Calculated properties

cubic ordered Cd0.25Zn0.75S (space group P-43m) by r2SCAN → E_form -0.92 eV/atom
monoclinic ordered Cd0.125Hg0.125Zn0.75Te0.375Se0.625 (space group Cm) by MACE-MPA-0 (machine-learned potential) → E_form -0.53 eV/atom